Calculated properties

r²SCAN predicts that chernovite-(Y) (yttrium arsenate) has a cell volume of 314.4 Å³, a number of atoms in the cell of 24 and a volume per atom of 13.10 Å³. r2SCAN+D3(BJ) predicts that Zr2Hf3S9Se [Cm, No. 8] has a cell volume of 685.1 Å³ and a number of formula units Z of 2. GGA-PBEsol predicts that ScV2N2Br [P-6m2] has a cell volume of 75.93 Å³ and a number of atoms in the cell of 6. r²SCAN predicts that LaBiOSe2 [P4/nmm] has a cell volume of 253.2 Å³ and a number of atoms in the cell of 10. GGA-PBE gives AlIn4BAs6 [C222, No. 21] a cell volume (24 atoms) of 606.8 Å³. r²SCAN gives PtPdSi [Pnma, No. 62] a cell volume of 174.1 Å³, a number of formula units Z of 4 and a volume per atom of 14.51 Å³. r2SCAN+U predicts that CrMn3Li3O8 [C2/m, No. 12] has a cell volume of 285.9 Å³ and a number of formula units Z of 2. r²SCAN gives TaTi3C2N2 [I4/mmm] a cell volume (Z = 2) of 161.4 Å³. r2SCAN+rVV10 gives ULaRb2Te4 [P2/m, No. 10] a cell volume of 318.5 Å³ and a number of atoms in the cell of 8. PET-OMAD-S+D3(BJ) (machine-learned potential) gives Zn2Hg2BeSe5 [I-4m2, No. 119] a cell volume of 454.2 Å³, a number of atoms in the cell of 20 and a volume per atom of 22.71 Å³. LDA predicts that Hg3CdO4 [Pm-3m, No. 221] has a cell volume (8 atoms) of 107.1 Å³ and a volume per atom of 13.38 Å³. r2SCAN+rVV10 gives BiSb (bismuth antimonide) [R3m, No. 160] a cell volume (hexagonal axes, 6 atoms) of 199.1 Å³. GGA-PBEsol predicts that NiCoSc2O6 [P4mm, No. 99] has a cell volume (10 atoms) of 105.2 Å³ and a volume per atom of 10.52 Å³. r2SCAN+U predicts that NpCaNaBr6 [P-31c, No. 163] has a cell volume (Z = 2) of 616.0 Å³. PW91 predicts that kesterite-type CZTSe has a cell volume of 386.2 Å³ and a number of atoms in the cell of 16. r²SCAN gives FeSi5 [I4/mcm, No. 140] a cell volume (Z = 4) of 310.1 Å³ and a volume per atom of 12.92 Å³.